{"formula": "Rh4Ir6NiRu", "sg": "P-1", "xc": "HSE12s", "density of electronic states g(E) within roughly 0.4 eV on either side of the Fermi level [states/eV per atom]": 0.804}
{"formula": "SrCa3Zn2", "sg": "P4mm", "xc": "GGA-PBEsol", "density of electronic states g(E) within roughly 0.4 eV on either side of the Fermi level [states/eV per atom]": 0.829}
{"formula": "rock-salt CrN", "sg": "Fm-3m, no. 225", "case": "Zn_{Cr} center, substituted fraction x = 1/16", "xc": "SCAN+rVV10", "remark": "not the ground state", "density of electronic states g(E) within roughly 0.4 eV on either side of the Fermi level [states/eV per atom]": 0.406, "spin polarization near the Fermi level [%]": 89.05, "net spin magnetization integrated over the cell [Bohr magnetons]": 43.79, "maximum local spin moment [Bohr magnetons]": 2.808}
{"formula": "Rh2NiAl", "sg": "Fm-3m, no. 225", "xc": "BEEF-vdW", "density of electronic states g(E) within roughly 0.4 eV on either side of the Fermi level [states/eV per atom]": 0.937, "spin polarization near the Fermi level [%]": -45.73, "maximum local spin moment [Bohr magnetons]": 0.847}
{"formula": "Ti3NiGe2Si2", "sg": "Pm, no. 6", "xc": "HISS", "density of electronic states g(E) within roughly 0.4 eV on either side of the Fermi level [states/eV per atom]": 0.373}
{"formula": "ZrV3Ru4", "sg": "Im-3m, no. 229", "xc": "AM05", "density of electronic states g(E) within roughly 0.4 eV on either side of the Fermi level [states/eV per atom]": 1.429, "spin polarization near the Fermi level [%]": 28.60, "maximum local spin moment [Bohr magnetons]": 0.584}
{"formula": "BaAg4As2", "sg": "P42/mnm, no. 136", "case": "S_{As} center, substituted fraction x = 1/8", "xc": "r2SCAN meta-GGA", "density of electronic states g(E) within roughly 0.4 eV on either side of the Fermi level [states/eV per atom]": 0.198}
{"formula": "TaNb4C5", "sg": "R-3m, no. 166", "xc": "BEEF-vdW", "density of electronic states g(E) within roughly 0.4 eV on either side of the Fermi level [states/eV per atom]": 0.365}